Q: What does DFT-HSE06 give for the XPS P 2p3/2 signal of CuAu-ordered InGaP2 (P-4m2, #115)?
A: The binding energy with respect to the top of the valence band is 127.89 eV.

Q: What does DFT-r2SCAN give for the XPS Ga 2p signal of BiGaO3 (Pcca, #54) (reference: gallium, in space group 64)?
A: The binding energy with respect to the top of the valence band is 1115.75 eV, the core-level ΔE_b is -0.65 eV, the core-level shift in the initial-state approximation is -2.58 eV and the final-state contribution to the CLS is 1.93 eV.

Task: estimate the DFT-r2SCAN result for the N 1s core level of PNF2 (Cmc21) (reference: TiN, in space group 225).
Answer: binding energy with respect to the top of the valence band 396.14 eV, core-level ΔE_b -1.03 eV, core-level shift in the initial-state approximation -3.89 eV and final-state contribution to the CLS 2.85 eV

Task: estimate the DFT-r2SCAN result for the XPS Sn 3d signal of pyrochlore bismuth pyrostannate (Fd-3m, #227) (reference: white tin, in space group 141).
Answer: binding energy with respect to the top of the valence band 484.27 eV, core-level ΔE_b -0.63 eV, core-level shift in the initial-state approximation -2.23 eV and final-state contribution to the CLS 1.60 eV

Task: estimate the DFT-HSE06 result for the XPS Ni 2p3/2 signal of NiMnF6 (R-3, #148).
Answer: binding energy with respect to the top of the valence band 851.87 eV